First-principles data

Crystal, Space group, Functional, Remark, Result
PtCo2Nb, No. 225, LAK, another spin order may be lower, magnetic moment 3.76 μB per formula unit
MoFe2, No. 194, DFT-r2SCAN, -, total spin moment 5.36 μB/formula unit
InMg3LiTe5, No. 1, r²SCAN+rVV10, -, M_tot per f.u. 0.00 μB
MgInAs, P21/m, DFT-r2SCAN, -, net magnetic moment 0.00 μB per formula unit